{"compound": "rhombohedral Ir2Pd3", "space_group": "R-3m", "method": "r2SCAN", "Ir 5d PDOS per atom integrated over occupied states": 7.8, "occupied Ir 5d band center relative to the Fermi level [eV]": -3.84, "Pd 4d PDOS per atom integrated over occupied states": 9.2, "occupied Pd 4d band center relative to the Fermi level [eV]": -2.78}
{"compound": "trigonal C4H6EuN3O7", "space_group": "P3221", "method": "r2SCAN+rVV10", "Eu 5d PDOS per atom integrated over occupied states": 1.2, "occupied Eu 5d band centre relative to the VBM [eV]": -3.39, "Eu 4f PDOS per atom integrated over occupied states": 6.2, "occupied Eu 4f band centre relative to the VBM [eV]": -0.87, "C 2p PDOS per atom integrated over occupied states": 2.2, "occupied C 2p band centre relative to the VBM [eV]": -5.41}
{"compound": "Sc5BiSb4", "space_group": "Immm", "method": "r2SCAN+rVV10", "Sc 3d PDOS per atom integrated over occupied states": 1.8, "occupied Sc 3d band center relative to the Fermi level [eV]": -2.19, "Bi 6s PDOS per atom integrated over occupied states": 1.7, "occupied Bi 6s band center relative to the Fermi level [eV]": -11.05, "Bi 6p PDOS per atom integrated over occupied states": 4.0, "occupied Bi 6p band center relative to the Fermi level [eV]": -2.42}
{"compound": "trigonal YCuTe2", "space_group": "P3m1", "method": "r2SCAN+rVV10", "Y 4d PDOS per atom integrated over occupied states": 2.0, "Cu 3d PDOS per atom integrated over occupied states": 9.8, "occupied Cu 3d band centre relative to the VBM [eV]": -2.70, "Te 5s PDOS per atom integrated over occupied states": 1.7, "occupied Te 5s band centre relative to the VBM [eV]": -11.44, "Te 5p PDOS per atom integrated over occupied states": 4.7}
{"compound": "orthorhombic SrZnSb2", "space_group": "Pnma", "method": "r2SCAN+rVV10", "Zn 3d PDOS per atom integrated over occupied states": 10, "occupied Zn 3d band center relative to the Fermi level [eV]": -7.90, "Sb 5s PDOS per atom integrated over occupied states": 1.8, "occupied Sb 5s band center relative to the Fermi level [eV]": -9.33, "Sb 5p PDOS per atom integrated over occupied states": 4.2, "occupied Sb 5p band center relative to the Fermi level [eV]": -2.64}
{"compound": "LaMgPt2Ga2", "space_group": "P-3m1", "method": "r2SCAN", "La 5d PDOS per atom integrated over occupied states": 2.0, "occupied La 5d band center relative to the Fermi level [eV]": -2.62, "La 4f PDOS per atom integrated over occupied states": 0.2, "occupied La 4f band center relative to the Fermi level [eV]": -1.88, "Pt 5d PDOS per atom integrated over occupied states": 9.0, "occupied Pt 5d band center relative to the Fermi level [eV]": -3.58}
{"compound": "orthorhombic Cs2MgH4", "space_group": "Pnma", "method": "r2SCAN", "Cs 5p PDOS per atom integrated over occupied states": 6.0, "occupied Cs 5p band centre relative to the VBM [eV]": -7.39, "H 1s PDOS per atom integrated over occupied states": 1.6, "occupied H 1s band centre relative to the VBM [eV]": -0.58}
{"compound": "TiMoSb4", "space_group": "Cm", "method": "r2SCAN", "Sb 5p PDOS per atom integrated over occupied states": 3.3, "occupied Sb 5p band center relative to the Fermi level [eV]": -3.39}